First-principles data

monoclinic Ba2Pt3O8 (C2/m, No. 12), electron transport by r²SCAN with spin–orbit coupling (remark: The undoped crystal's own electrons and holes change the coefficient by 10 μV/K or more up to 10¹⁸ per cm³ at 900 K, and the second set's often at heavier doping and lower temperature too. Those values hang on the gap, and on giving electrons and holes the same relaxation time. r2SCAN usually makes a gap too narrow. HSE06 gives these bands a gap of 2.56 eV) -> Seebeck coefficient at 600 K (doping 1e+18 per cm³) -757 μV/K, Seebeck coefficient at 600 K (doping 1e+19 per cm³) -558 μV/K, Seebeck coefficient at 600 K (doping 1e+20 per cm³) -360 μV/K, Seebeck coefficient at 600 K (doping 1e+21 per cm³) -162 μV/K
monoclinic ZnB2O4 (C2/c, No. 15) by DFT (r2SCAN) -> hole mass (at 8° from a) 1.4 m_e, hole mass (along b) 1.9 m_e, hole mass (at 8° from the normal to the ab plane) 4.1 m_e
orthorhombic CsHoZnTe3 (Cmcm, No. 63) by r²SCAN+rVV10 (remark: 4f levels left out) -> energy above hull 0.0 meV/atom, density 5.86 g/cm³, formation energy with spin-orbit coupling -1.291 eV/atom; vs expt.: density = 5.847 g/cm³ (orthorhombic, 153 K, calculated from X-ray cell)
amorphous Si53Mg39B8 oxynitride with 15% N by r²SCAN+rVV10 (remark: a learned potential made the glass) -> longitudinal speed of sound 6.80 km/s, transverse speed of sound 3.82 km/s
rhombohedral CsTlTi4V6O24 (R-3, No. 148) by r²SCAN+U -> net moment 0.0 μB/atom
tetragonal Ni4Cu5 (I4/mmm, No. 139) by DFT (r2SCAN) -> unscreened plasma energy of free electrons 5.89 eV, least unscreened plasma energy over polarisations 5.84 eV, plasmonic quality −ε1/ε2 at 633 nm 0.58, sunlight absorbed by an opaque piece 31 %, daylight through a 10 nm film 26 %, width of hyperbolic range 0.00 eV
ilmenite-type CaSnO3, interstitial oxygen by r²SCAN with HSE06 band edges (remark: further charges may be stable) -> zero phonon line (hole capture at charge -1) 3.23 eV, relaxation energy (hole capture at charge -1) 2.23 eV, emission peak if radiative (hole capture at charge -1) 1.00 eV, emission width at 300 K (hole capture at charge -1) 0.84 eV
trigonal BaCr(PO4)2 (P-3, No. 147) by r²SCAN+U shifted to the HSE06 gap -> calculated onset above band gap 0.14 eV, onset of direct absorption at 10 per μm 2.24 eV, direct absorption at 589 nm 0.00 per μm, efficiency of an ideal solar cell 0.5 μm thick by direct absorption 18.0 %
tetragonal Y2TiInN (P4/mmm, No. 123), fixed Y2HfInN cell by HSE12s -> calculated band gap 0.0 eV
cubic Zr3N4, +1% equibiaxial strain in (110), other strain components zero by PET-OMat-S (machine-learned potential) -> energy relative to the unstrained cell 2.939 meV/atom, mean in-plane stress, positive in tension 4.010 GPa
monoclinic RuAgCu2 (P2/m, No. 10) by PET-OMat-S (machine-learned potential) -> volume 14 Å³/atom
monoclinic Ga3Al7 (C2/m, No. 12) by DFT (r2SCAN) -> plasma frequency 11.00 eV, rms Fermi velocity 14.3 ×10⁵ m/s, resistivity times mean free path 6.11 ×10⁻¹⁶ Ω m², lowest plasma frequency 10.65 eV, highest plasma frequency 11.22 eV, resistivity times mean free path along best axis 5.89 ×10⁻¹⁶ Ω m²
hexagonal MgRh3Ga2 (P6/mmm, No. 191) by DFT (r2SCAN) -> plasma frequency 5.11 eV, rms Fermi velocity 5.39 ×10⁵ m/s, resistivity times mean free path 12.2 ×10⁻¹⁶ Ω m², lowest plasma frequency 3.26 eV, highest plasma frequency 7.56 eV, resistivity times mean free path along best axis 5.91 ×10⁻¹⁶ Ω m²
YNiAl3 (Pnma) by DFT (r2SCAN) -> density 4.38 g/cm³, cohesive energy 4.54 eV/atom, states at Fermi level 0.371 per eV per atom
CoRhCl6 (R-3), at 12 GPa by hybrid DFT (HSE06) -> net moment 0.0 μB/atom
C13H9Cl2N5O2S (P-1) by r²SCAN+rVV10 shifted to the HSE06 gap -> refractive index at long wavelengths 1.80, electronic permittivity 3.26, refractive index at 589 nm 1.85, birefringence at long wavelengths 0.283, birefringence at 589 nm 0.315, Abbe number 23